| compound | space group | method | result |
|---|---|---|---|
| CMn2 | Pnnm | r²SCAN | μ_Mn 2.55 Bohr magnetons; μ_C -0.27 Bohr magnetons |
| CoMn3O8 | R-3m | r²SCAN+U+rVV10 | μ_Co 1.19 Bohr magnetons; μ_Mn 2.69 Bohr magnetons |
| EuGe | Cmcm | r²SCAN | μ_Eu 6.84 Bohr magnetons; μ_Ge -0.04 Bohr magnetons |
| Mg3NiPd12 | P4/mmm | r²SCAN | μ_Ni 1.01 Bohr magnetons |
| FeCoNi2 | P4/mmm | r²SCAN | μ_Fe 3.04 Bohr magnetons; μ_Co 1.86 Bohr magnetons; μ_Ni 0.74 Bohr magnetons |
| AgZn2MnS4 | I-42m | r²SCAN | μ_Ag -0.08 Bohr magnetons; μ_Mn 3.84 Bohr magnetons; μ_S -0.06 Bohr magnetons |
| Cr2PdSe4 | Fd-3m | r²SCAN | μ_Pd -0.34 Bohr magnetons; μ_Cr 2.85 Bohr magnetons; μ_Se -0.16 Bohr magnetons |
| Ni4Pt7Ti | P-1 | r²SCAN | μ_Ti -0.19 Bohr magnetons |
| C20H22N2NiO10S2 | P-1 | r²SCAN+rVV10 | μ_N 0.04 Bohr magnetons; μ_Ni 1.66 Bohr magnetons |
| InO6ReSr2 | P2_1/c | r²SCAN | μ_Re 0.91 Bohr magnetons |
| ScZrFe2 | P4/mmm | r²SCAN | μ_Sc -0.51 Bohr magnetons; μ_Zr -0.57 Bohr magnetons; μ_Fe 2.44 Bohr magnetons |
| AgCl6MnTl2 | I4/m | r²SCAN+U+rVV10 | μ_Ag -0.22 Bohr magnetons; μ_Mn 4.14 Bohr magnetons |
| Fe3PdTi4 | P4/mmm | r²SCAN | μ_Ti -0.70 Bohr magnetons; μ_Pd 0.09 Bohr magnetons |
| Fe2Ga5Ti4 | P2/m | r²SCAN | μ_Fe 1.39 Bohr magnetons |
| Ge4IrNi3Sr2 | P-4m2 | r²SCAN | μ_Ir 0.07 Bohr magnetons |
| Fe3Ni12Ti | P4/mmm | r²SCAN | μ_Ti -0.12 Bohr magnetons |